Calculated properties

r2SCAN run on GePtSr(111) surface (P2₁3, No. 198), top layer Pt, then 3 Ge and, on the other side, top layer Sr, then Ge finished: mean specific surface energy = 1.11 J m-2, mean tensile surface stress averaged over in-plane directions = 0.3 N/m
r2SCAN run on Ta3Sn (Pm-3n), (100) surface, ending in Ta over Ta2Sn and, on the other side, ending in Ta2Sn over Ta finished: mean specific surface energy = 2.33 J m-2, mean tensile surface stress averaged over in-plane directions = 2.7 N/m
r2SCAN run on bilayer nickelate La326(001) surface, top layer NiO₂, then La and, on the other side, top layer La, then 2 O finished: mean specific surface energy = 1.81 J m-2, mean tensile surface stress averaged over in-plane directions = -0.6 N/m
r2SCAN run on YbRh2Si2 (I4/mmm), (001) surface, ending in Yb over Si and, on the other side, ending in Si over 2 Rh finished: mean specific surface energy = 1.56 J m-2, mean tensile surface stress averaged over in-plane directions = 0.1 N/m
r2SCAN run on eta-carbide-type OPd₂Zr₄(100) surface, top layer a half-occupied layer of Zr, then Zr finished: mean specific surface energy = 1.97 J m-2, mean tensile surface stress averaged over in-plane directions = 1.2 N/m
r2SCAN run on ordered Ga₀.₈₇₅Al₀.₁₂₅As(110) surface (F4̄3m, No. 216), top layer Ga₄As₄, then Ga₃AlAs₄ and, on the other side, top layer Ga₃AlAs₄, then Ga₄As₄ finished: mean specific surface energy = 0.74 J m-2, mean tensile surface stress averaged over in-plane directions = 0.5 N/m
r2SCAN run on GeHf₃O₈(001) surface (I4̄2m, No. 121), top layer 2 O, then HfGe and, on the other side, top layer 2 O, then 2 Hf finished: mean specific surface energy = 1.38 J m-2, offset of occupied surface levels above the VB edge = 0.37 eV, energy of the lowest unoccupied surface state below the CBM = 0.42 eV, mean tensile surface stress averaged over in-plane directions = 3.4 N/m
r2SCAN run on Ba₃Cu₂Er₂O₁₀Pt(001) surface (C2/m, No. 12), top layer a half-occupied layer of O, then Cu, ErO₂, Ba, ErO₂, Cu, 2 O and O and, on the other side, top layer a half-occupied layer of O, then BaO finished: mean specific surface energy = 1.09 J m-2, offset of occupied surface levels above the VB edge = 0.46 eV, energy of the lowest unoccupied surface state below the CBM = 0.55 eV, mean tensile surface stress averaged over in-plane directions = 0.1 N/m
r2SCAN+U run on MgNi₄O₈(101̄1) surface (R3̄m, No. 166), top layer O, then O and MgNi₂ and, on the other side, top layer 2 O, then 2 Ni finished: mean specific surface energy = 1.56 J m-2, energy of the lowest unoccupied surface state below the CBM = 0.59 eV, mean tensile surface stress averaged over in-plane directions = 1.0 N/m
r2SCAN run on ScGa3N4 (Cm), (001) surface, ending in Ga over N finished: mean specific surface energy = 2.37 J m-2, mean tensile surface stress averaged over in-plane directions = -0.3 N/m
r2SCAN run on tetratin triphosphide(101̄1) surface (R3̄m, No. 166), top layer Sn, then P and P and, on the other side, top layer Sn, then P and Sn finished: mean specific surface energy = 0.47 J m-2, mean tensile surface stress averaged over in-plane directions = 0.7 N/m
r2SCAN run on hexagonal tantalum disilicide(101̄1) surface, top layer 2 Si, then Si and, on the other side, top layer Si, then TaSi finished: mean specific surface energy = 2.18 J m-2, mean tensile surface stress averaged over in-plane directions = 2.0 N/m
r2SCAN run on Ag3FeF8 (P1), (100) surface, ending in 4 F over Ag2Fe and, on the other side, ending in Ag over F finished: mean specific surface energy = 0.15 J m-2, mean tensile surface stress averaged over in-plane directions = -0.3 N/m
r2SCAN run on BiCaO₆SrY(100) surface (P1̄, No. 2), top layer O, then O, O and Ca₂YBi and, on the other side, top layer O, then O and O finished: mean specific surface energy = 1.21 J m-2, offset of occupied surface levels above the VB edge = 0.59 eV, energy of the lowest unoccupied surface state below the CBM = 0.72 eV, mean tensile surface stress averaged over in-plane directions = 1.8 N/m
r2SCAN run on Y2Si9B36C (Cm), (110) surface, ending in B over SiB2 and, on the other side, ending in Y over SiB finished: mean specific surface energy = 2.54 J m-2, mean tensile surface stress averaged over in-plane directions = 1.4 N/m
r2SCAN run on CaRh₂YZn(011) surface (Imm2, No. 44), top layer Rh, then Ca and, on the other side, top layer Zn, then Rh and Y finished: mean specific surface energy = 1.21 J m-2, mean tensile surface stress averaged over in-plane directions = 0.8 N/m
r2SCAN run on ordered Sr₀.₂₅Ca₀.₇₅Al₂(011̄2) surface (R3m, No. 160), top layer a half-occupied layer of Al, then 2 Ca and, on the other side, top layer a half-occupied layer of Al, then SrCa finished: mean specific surface energy = 0.94 J m-2, mean tensile surface stress averaged over in-plane directions = 1.2 N/m
r2SCAN run on InPd₂Y₂(100) surface (P4/mbm, No. 127), top layer In, then Pd and, on the other side, top layer Pd, then Y finished: mean specific surface energy = 1.32 J m-2, mean tensile surface stress averaged over in-plane directions = 0.6 N/m
r2SCAN run on As₂NiZr₆(0001) surface (P6̄2m, No. 189), top layer Zr₃As₂, then Zr₃Ni and, on the other side, top layer Zr₃Ni, then Zr₃As₂ finished: mean specific surface energy = 1.87 J m-2, mean tensile surface stress averaged over in-plane directions = 2.0 N/m